First-principles data

| compound | symmetry | case | theory | remark | result |
|---|---|---|---|---|---|
| Sr5Ca3Mn5Ti3O24 | P1 | - | r2SCAN+U shifted to the HSE06 gap | - | RI at 589 nm (almost normal to the bc plane) 2.63; index of refraction at 589 nm for light polarized almost perpendicular to the ac-plane 2.71; refractive index n for 589 nm light polarised at 5° to the c axis 2.73 |
| InLiCs2Cl6 | Fm-3m | at 1 GPa | rev-vdW-DF2 | - | computed bandgap 2.61 eV |
| InRh2Ba2 | Immm | - | r²SCAN | - | EFG tensor eigenvalue V_zz for Ba -13.7 ×10²¹ V/m²; asymmetry parameter of the electric field gradient at Ba 0.42; modulus of the barium nuclear quadrupole coupling e²Qq/h 78.2 MHz; highest NQR transition frequency for Ba 40.3 MHz; EFG tensor eigenvalue V_zz for Rh -6.17 ×10²¹ V/m²; asymmetry parameter of the electric field gradient at Rh 0.31 |
| ZnFr2F5 | P4/mmm | -1% uniaxial strain along [110] | HSE | without LO-TO splitting | ω_max(Γ) 471 cm^-1 |
| KFeAgF6 | C2 | - | HSE | - | a-axis length 5.815 angstrom; b 9.568 angstrom; length of lattice vector c 5.540 angstrom |
| GaSiO3 | C2/c | - | G0W0@r2SCAN | - | computed fundamental band gap from G₀W₀ 5.48 eV |
| Zn5NiSc6 | Cmmm | (010) surface plane, 6.9 Å film | HISS | - | DOS near E_F (about ±0.2 eV) 0.777 states/eV per atom |
| SnZn2 | Imm2 | - | r²SCAN | - | stiffness coefficient c11 107 GPa; stiffness coefficient c12 49.6 GPa; stiffness coefficient c13 40.2 GPa; stiffness coefficient c22 115 GPa; stiffness coefficient c23 47.0 GPa; stiffness coefficient c33 94.5 GPa |
| SrMg4Ga | Cmcm | - | r²SCAN | - | heat of formation -0.17 eV atom⁻¹ |
| OsRb4O4 | C2/m | - | r²SCAN | - | ΔE to next VB (same spin) 0.00 eV |
| Zn2CuTi5 | I4/mmm | - | r²SCAN | - | total magnetic moment per atom 0.00 μB per atom |
| RhIrBaO6 | P-31m | - | GGA-PBEsol | - | DOS near E_F (about ±0.4 eV) 0.644 states/eV per atom; degree of spin polarisation around E_F -0.26 %; largest on-site spin moment 0.039 Bohr magnetons |
| ordered EuCd0.5Zn0.5 | P4/mmm | - | r²SCAN | - | ε_2^inter(3 eV) 9.5; ε_2^inter(5 eV) 4.0 |
| Hg2KF8 | C2/m | - | HSE | - | maximum absolute site-projected moment within Hg spheres 0.19 Bohr magnetons |
| Zr9S2 (001) (I4_1/amd)/ZrO2 (100) (Pca2_1) | - | - | r2SCAN+rVV10 with HSE06 band edges | this method failed a lab check: a barrier's change between two metals on one substrate | electron Schottky barrier 1.29 eV; hole Schottky barrier 4.21 eV |
| IrBaK2O4 | I-4m2 | -2% biaxial strain in the (001) plane | AK13 | - | total magnetic moment per atom 0.00 μB per atom |
| rubidium magnesium chloride (RbMgCl3) | P6_3/mmc | (10-10) surface plane, 2 Cl termination above RbMg2Cl and, on the other side, Rb2Cl2 termination above 2 Cl | r2SCAN+rVV10 | - | mean surface energy γ 0.32 J/m2; position of filled surface states above the valence band edge 0.16 eV; energy of the lowest unoccupied surface state below the CBM 0.16 eV; mean tensile surface stress averaged over in-plane directions 0.1 N/m |
| Ga4InAg3Ca2 | P-4m2 | - | r²SCAN | - | Fermi-level DOS projected onto Ca 3d orbitals (per eV per Ca atom) 0.37; Fermi-level DOS projected onto Ag 4d orbitals (per eV per Ag atom) 0.076; Fermi-level DOS projected onto In 5s orbitals (per eV per In atom) 0.028; Fermi-level DOS projected onto In 5p orbitals (per eV per In atom) 0.28; Fermi-level DOS projected onto Ga 4s orbitals (per eV per Ga atom) 0.050; Fermi-level DOS projected onto Ga 4p orbitals (per eV per Ga atom) 0.55 |
| ZnIr2Si | P4/mmm | - | r²SCAN | - | Fermi-level DOS projected onto Ir 5d orbitals (per eV per Ir atom) 0.44; Fermi-level DOS projected onto Zn 3d orbitals (per eV per Zn atom) 0.014; Fermi-level DOS projected onto Si 3p orbitals (per eV per Si atom) 0.12 |
| InCdAc | C2/m | - | r²SCAN | - | B_0 50 GPa |
| BaTe (100) (Fm-3m)/CdSe (10-10) (P6_3mc) stack | - | - | r2SCAN+rVV10 | - | work of separation 0.44 J/m2; closest atomic contact across the interface 2.84 angstrom; interface dipole -1.14 eV |
| PtHoGe | Pnma | - | r²SCAN | - | Ge 4p PDOS per atom integrated over occupied states 3.0; occupied Ge 4p band center relative to the Fermi level -3.38 eV |
| C6H4N2O2S | P2_1/c | - | r2SCAN+rVV10 | - | ⟨q_Bader⟩(C) 0.48 e; ⟨q_Bader⟩(H) 0.23 e; ⟨q_Bader⟩(O) -1.12 e; ⟨q_Bader⟩(N) -0.80 e; ⟨q_Bader⟩(S) 0.07 e |
| WTiZr | Imma | - | r²SCAN | - | computed band gap including spin-orbit coupling 0.00 eV |
| K4SrPu3O12 | Im-3m | - | r²SCAN | - | mean atomic volume 15.9 Å3/atom |
| CdK2SiS4 | I-42m | - | GGA-PBEsol | - | static relative permittivity 7.2 |
| AlIn5P6 | P3m1 | - | GGA-PBEsol | - | electron band mass 0.08 m₀ |
| SrYCuSe3 | Cmcm | - | r2SCAN with spin–orbit coupling | - | intrinsic σ/τ at 600 K 1.3e-05 ×10¹⁸ per Ω m s; intrinsic σ/τ at 900 K 0.0017 ×10¹⁸ per Ω m s |
| LaRh2Si2 | P4/nmm | - | r²SCAN | - | ⟨q_Bader⟩(La) 1.58 e; ⟨q_Bader⟩(Rh) -1.13 e; ⟨q_Bader⟩(Si) 0.34 e |
| Mo5Ge3 | I4/mcm | neutral molybdenum vacancy, site 4b at 0 0.5 0.25, Mo-rich | r²SCAN | - | formation energy without structural relaxation 1.35 eV; change in total magnetization 0.0 Bohr magnetons |
| Al4N2PSb | Pm | +1.5% uniaxial strain along [001], other dimensions held | HSE12 | - | DOS near E_F (about ±0.2 eV) 0.092 states/eV per atom |
| nitrogen (N) | C222_1 | at 3 GPa | r2SCAN+D3(BJ)-ATM | - | mean atomic volume 15.2 Å3/atom |